DFT results

Within r²SCAN, quasi-harmonic to first order, at constant pressure, with the electrons' part, if any, Sr2ScSbO6 [P21/c] is found to have a heat capacity at constant pressure at 300 K by r2SCAN of 202 J/(mol K).

ErNi5B2 [Immm] was studied in r²SCAN, quasi-harmonic to first order, at constant pressure, with the electrons' part, if any, where its heat capacity at constant pressure at 300 K by r2SCAN equals 177.6 J/(mol K).

Within r²SCAN, quasi-harmonic to first order, at constant pressure, with the electrons' part, if any, LaTaO4 [P2/c] is found to have a heat capacity at constant pressure at 300 K by r2SCAN of 118.2 J/(mol K).

Within r²SCAN+rVV10, quasi-harmonic to first order, at constant pressure, with the electrons' part, if any, zinc-blende GaSb [F-43m] is found to have a heat capacity at constant pressure at 300 K by r2SCAN of 47.6 J/(mol K). As measured, it has a heat capacity of 48.6 J/(mol K) (zincblende, single crystal, 298 K).

Nb2Pt [P42/mnm] was studied in r²SCAN, quasi-harmonic to first order, at constant pressure, with the electrons' part, if any, where its heat capacity at constant pressure at 300 K by r2SCAN equals 74.1 J/(mol K).

Within r²SCAN, quasi-harmonic to first order, at constant pressure, with the electrons' part, if any, TiZn3Ga3 [R-3m] is found to have a heat capacity at constant pressure at 300 K by r2SCAN of 170.8 J/(mol K).

orthorhombic Ni3Sb was studied in r²SCAN, quasi-harmonic to first order, at constant pressure, with the electrons' part, if any, where its heat capacity at constant pressure at 300 K by r2SCAN equals 99.6 J/(mol K).

MgSiF6 [R-3] was studied in r²SCAN, quasi-harmonic to first order, at constant pressure, with the electrons' part, if any, where its heat capacity at constant pressure at 300 K by r2SCAN equals 149.6 J/(mol K).